Computed values

Task: estimate the DFT-r2SCAN result for RhAuF6 (space group R-3, no. 148).
Answer: isochoric heat capacity (50 K) 36.8 J/(mol K), isochoric heat capacity (100 K) 84.0 J/(mol K), isochoric heat capacity (200 K) 142.4 J/(mol K), isochoric heat capacity (298 K) 168.0 J/(mol K), isochoric heat capacity (600 K) 190.4 J/(mol K) and isochoric heat capacity (1000 K) 196.0 J/(mol K)

Task: estimate the self-consistent phonons (a learned potential corrected by r2SCAN, on DFT's structure as the potential relaxed it when warm) result for double perovskite RuNdSr2O6 (temperature: 1000).
Answer: vibrational free energy at 1000 K by SCPH in a potential corrected to r2SCAN -269.2 meV per atom, vibrational entropy at 1000 K by SCPH in a potential corrected to r2SCAN 519 J/(mol K), temperature from which it is stable by SCPH in a potential corrected to r2SCAN 0.0 K and anharmonicity σ, without zero-point motion, at 1000 K by SCPH in a potential corrected to r2SCAN 0.38

Task: estimate the r2SCAN+U result for CrMnGeO6 (space group P4_2nm, no. 102).
Answer: isochoric heat capacity (50 K) 7.2 J/(mol K), isochoric heat capacity (100 K) 40.5 J/(mol K), isochoric heat capacity (200 K) 111.6 J/(mol K), isochoric heat capacity (298 K) 155.7 J/(mol K), isochoric heat capacity (600 K) 202.5 J/(mol K) and isochoric heat capacity (1000 K) 216.0 J/(mol K)

Task: estimate the DFT-r2SCAN result for V2Mg2CuO8 (space group P2_1/c, no. 14).
Answer: isochoric heat capacity (50 K) 22 J/(mol K), isochoric heat capacity (100 K) 84 J/(mol K), isochoric heat capacity (200 K) 183 J/(mol K), isochoric heat capacity (298 K) 235 J/(mol K), isochoric heat capacity (600 K) 294 J/(mol K) and isochoric heat capacity (1000 K) 312 J/(mol K)

Q: What does DFT-r2SCAN give for BaGeTeO6 (space group P312)?
A: The isochoric heat capacity (50 K) is 30.6 J/(mol K), the isochoric heat capacity (100 K) is 67.5 J/(mol K), the isochoric heat capacity (200 K) is 126.9 J/(mol K), the isochoric heat capacity (298 K) is 164.7 J/(mol K), the isochoric heat capacity (600 K) is 205.2 J/(mol K) and the isochoric heat capacity (1000 K) is 216.9 J/(mol K).

Q: What does DFT-r2SCAN give for Ho7Rh3 (space group P63mc)?
A: The energy above hull is 4 meV/atom, the states at Fermi level is 0.55 per eV per atom, the unenhanced Sommerfeld coefficient is 12.9 mJ/(mol K²) and the density is 9.76 g/cm³.

Q: What does PBEsol+DMFT give for RhV7 (space group I4/mmm, no. 139)?
A: The electronic heat capacity coefficient γ is 20.520 mJ/(mol K²).

Task: estimate the PBEsol+DMFT result for a (100)-oriented Z-phase CrTaN surface (thickness t = 7.5 Å).
Answer: electronic heat capacity coefficient γ 13.797 mJ/(mol K²)